compound, space group, theory, result, measured
MnFeP2, Pmn21, r2SCAN, mass per unit volume 5.91 g/cm³; energy relative to the most stable decomposition products 42 meV atom⁻¹; energy of cohesion 4.13 eV atom⁻¹; DOS at EF 0.42 per eV per atom, -
orthorhombic SrZnSb2, Pnma, r2SCAN, mass per unit volume 5.84 g/cm³; energy relative to the most stable decomposition products -6 meV atom⁻¹; energy of cohesion 2.78 eV atom⁻¹; DOS at EF 0.05 per eV per atom, -
aluminum arsenide, -, r2SCAN+rVV10, mass per unit volume 3.72 g/cm³; energy relative to the most stable decomposition products -608 meV atom⁻¹; energy of cohesion 4.01 eV atom⁻¹, "density = 3.76 g/cm³ (cubic, 300 K), cohesive energy = 3.78 eV per atom (bulk 3D crystal)"
tetragonal AgBaTeF, P4/nmm, r2SCAN, mass per unit volume 6.49 g/cm³; energy relative to the most stable decomposition products -46 meV atom⁻¹; energy of cohesion 4.21 eV atom⁻¹, -
triclinic Ta3Ru4Rh2B6, P1, r2SCAN, mass per unit volume 11.98 g/cm³; energy of cohesion 7.05 eV atom⁻¹; DOS at EF 0.492 per eV per atom, -
hexagonal Au3In2Bi, P63mc, r2SCAN, mass per unit volume 12.09 g/cm³; energy of cohesion 3.03 eV atom⁻¹; DOS at EF 0.43 per eV per atom, -
tetragonal BaAg2Hg2O4, P4/nbm, r2SCAN+rVV10, mass per unit volume 8.40 g/cm³; energy relative to the most stable decomposition products 25 meV atom⁻¹; energy of cohesion 3.34 eV atom⁻¹, -
rhombohedral Ba2SrV2O8, R3m, r2SCAN, mass per unit volume 4.96 g/cm³; energy relative to the most stable decomposition products 9 meV atom⁻¹; energy of cohesion 6.05 eV atom⁻¹, -
cubic Fe3GaH, Pm-3m, PBE, mass per unit volume 7.90 g/cm³; energy relative to the most stable decomposition products -7 meV atom⁻¹; energy of cohesion 4.03 eV atom⁻¹; DOS at EF 0.64 per eV per atom, -
cubic CuGeAs, P213, PBE, mass per unit volume 6.61 g/cm³; energy relative to the most stable decomposition products 165 meV atom⁻¹; energy of cohesion 3.27 eV atom⁻¹; DOS at EF 0.41 per eV per atom, -
orthorhombic BaNiP2, Cmcm, r2SCAN, mass per unit volume 3.42 g/cm³; energy relative to the most stable decomposition products 190 meV atom⁻¹; energy of cohesion 4.12 eV atom⁻¹, -
TaRuSb, F-43m, r2SCAN, mass per unit volume 11.51 g/cm³; energy of cohesion 6.06 eV atom⁻¹, -